First-principles data

With DFT-PBEsol, we obtain for AuKRbAs (P2$_1$/m, monoclinic) a unit cell volume (Z = 2) of 242.3 Å³. With r²SCAN+rVV10, we obtain for Rb$_2$Sb$_4$S$_7$ (P2$_1$/c, monoclinic) a unit cell volume (Z = 2) of 731.9 Å³ and a volume per atom of 28.15 Å³.